r2SCAN run on Fe-Pd-Cu compound Fe2Pd4Cu3 (C2/m) finished: ρλ product along the least favorable axis = 14.8 ×10⁻¹⁶ Ω m², current spin polarisation P = 66 %
r2SCAN run on Ca-Ni-Rh compound CaNiRh (Imma) finished: ρλ product along the least favorable axis = 18.2 ×10⁻¹⁶ Ω m²